- Dion–Jacobson layered perovskite CsSr2Nb3O10, Mo-on-Nb substitution (6-fold site), 1/6 substitution: r2SCAN meta-GGA substitution energy 2.8 eV
- CaGeSe2 (P21/m, No. 11): r²SCAN+rVV10 mean electron effective mass 0.36 m_e
- MgIn2HfO6 (R3), -4.5% uniaxial strain along [11-20]: r2SCAN meta-GGA volume 12 Å³/atom
- Ga3AsTeSe2 (Cm, No. 8): rev-vdW-DF2 density 5.10 g/cm³, energy above competing phases 17 meV/atom
- iron monoaluminide (Imma, No. 74): DFT (PBEsol) (remark: without LO-TO splitting) highest zone-center phonon frequency 385 cm-1
- Ta6V3Ni3C2 (Imm2, No. 44): r2SCAN meta-GGA plasma frequency 1.31 eV, rms Fermi velocity 1.08 ×10⁵ m/s, resistivity times mean free path 33.9 ×10⁻¹⁶ Ω m², lowest plasma frequency 1.14 eV, highest plasma frequency 1.42 eV, resistivity times mean free path along best axis 28.6 ×10⁻¹⁶ Ω m²
- non-crystalline Zr0.9La0.1OxNy (N/(N+O) = 0.39): r²SCAN+rVV10 (remark: a learned potential made the glass; this method failed its lab check; its conductivities tend to be low) Allen-Feldman thermal conductivity (100 K) 0.467 W/(m K), Allen-Feldman thermal conductivity (150 K) 0.650 W/(m K), Allen-Feldman thermal conductivity (200 K) 0.780 W/(m K), Allen-Feldman thermal conductivity (250 K) 0.870 W/(m K), Allen-Feldman thermal conductivity (400 K) 1.01 W/(m K), Allen-Feldman thermal conductivity (500 K) 1.05 W/(m K)
- NaLiCdO2 (C2/m, No. 12), +1.5% equibiaxial strain in (001): DFT (PBEsol) lowest optical phonon at the zone centre (negative if imaginary) 47.68 cm⁻¹
- CaSn(AsO4)2 (C2/m, No. 12): r2SCAN meta-GGA nearest neighbours (As–O) 1.64 Å, nearest neighbours (Sn–O) 2.01 Å, nearest neighbours (Ca–O) 2.33 Å
- CaCoOS (P63mc): r2SCAN meta-GGA shear modulus 37.3 GPa, Young's modulus 96.6 GPa, Poisson ratio 0.29, density 3.67 g/cm³, hydrostatic bulk modulus 76.9 GPa, universal anisotropy index 0.13
- V2Fe3Ge2 (R3m, No. 160): r2SCAN meta-GGA elastic constant (C11) 400 GPa, elastic constant (C12) 151 GPa, elastic constant (C13) 136 GPa, elastic constant (C33) 395 GPa, elastic constant (C44) 113 GPa, elastic constant (C14) 2.5 GPa
- Sr2Pt2Zn (C2/c): r2SCAN meta-GGA formation energy -0.8 eV/atom
- Sc3GaO (Pm-3m): r2SCAN meta-GGA nearest neighbours (Sc–O) 2.17 Å, nearest neighbours (Sc–Ga) 3.07 Å
- ZrSnS3 (Pnma, No. 62), Tm-on-Sn substitution, Δμ at the growth limit of lowest defect ΔHf: r²SCAN+rVV10 with HSE06 band edges (remark: further charges may be stable) formation energy with Fermi level at valence band top (charge +1) 0.01 eV
- PbPdSe2O6 (C2/c, No. 15): HSE06 hybrid DFT volume 16 Å³/atom
- CsTlPu2Cl8 (P2/m): r²SCAN+rVV10 energy above hull 104 meV/atom, cohesive energy 3.94 eV/atom, density 4.53 g/cm³, formation energy with spin-orbit coupling -2.149 eV/atom